Within r²SCAN, the (110) surface of U2PtC2 (I4/mmm) (7.4 Å film) (remark: doubtful) is found to have a work function of 3.09 eV.
The (100) facet of La6Mg23C (Fm-3m, cubic) (outermost layer La4Mg3C, subsurface 4 Mg) was studied in r²SCAN, where its work function equals 2.95 eV.